DFT results

HSE06 run on CsRb2CdF5 (space group Immm) finished: maximum first-shell bond length around rubidium = 2.948 Å